Simulation summary

With r²SCAN+U, we obtain for Ni2FeSbO6 [R3] a gap slope with pressure of 0.6 meV/GPa, a theoretical gap slope with log volume of -0.13 eV, a theoretical least direct gap slope with log volume of -0.02 eV, a log moment slope with log volume of 0.06 and a hydrostatic bulk modulus of 199 GPa.